DFT results

## Mg4Ir2GaSi (space group P-6m2)
r²SCAN results
R at λ = 450 nm: 48 %
R at λ = 550 nm: 52 %
R at λ = 633 nm: 49 %
R at λ = 650 nm: 48 %

## HfSnSe3S (space group Cm)
PET-OMat-S+D3(BJ) (machine-learned potential) results
V/N: 24.5 Å³/atom